Calculated properties

1. mercurous tungstate (Hg2WO4) (#13): r²SCAN+rVV10 unit-cell volume (14 atoms) 261.5 Å³
2. Mg4S2SeTe (#38): r²SCAN+rVV10 unit-cell volume (16 atoms) 413.4 Å³, volume per atom 25.84 Å³
3. Ni5Al6 (Immm): r2SCAN unit-cell volume (Z = 2) 274.3 Å³
4. Pt3Ru (#123): MACE-MPA-0 (machine-learned potential) unit-cell volume 60.65 Å³, number of atoms in the cell 4
5. TiZn3 (#194): AM05 unit-cell volume (8 atoms) 112.3 Å³
6. B2NP (#160): r2SCAN unit-cell volume (hexagonal axes) 105.6 Å³, number of formula units Z 3
7. Cd2Hg2Te5Zn (#5): r²SCAN+rVV10 unit-cell volume 664.0 Å³, number of formula units Z 2, volume per atom 33.20 Å³
8. rhombohedral germanium monotelluride: PBE unit-cell volume (hexagonal axes) 168.7 Å³, number of atoms in the cell 6
9. Ag3Pt5 (#65): PBEsol unit-cell volume (16 atoms) 247.9 Å³, volume per atom 15.50 Å³
10. Lu2Sc2AsP3 (I4/mmm): PET-MAD-S 1.6 (machine-learned potential) unit-cell volume (16 atoms) 325.5 Å³, volume per atom 20.34 Å³
11. Ag2Au2Bi (#12): r2SCAN unit-cell volume 198.2 Å³, number of atoms in the cell 10
12. AlBaInPd (#160): HSE06 unit-cell volume (hexagonal axes) 329.0 Å³, number of formula units Z 3, volume per atom 27.41 Å³
13. MoN3Y (#15): r2SCAN unit-cell volume (40 atoms) 596.0 Å³
14. CsK2O (#2): r²SCAN+rVV10 unit-cell volume 345.3 Å³, number of formula units Z 2
15. Ir2NbO8Ru (#44): PBEsol unit-cell volume 260.9 Å³, number of formula units Z 2
16. CaLaRh2 (#225): WC unit-cell volume (Z = 4) 332.6 Å³, volume per atom 20.79 Å³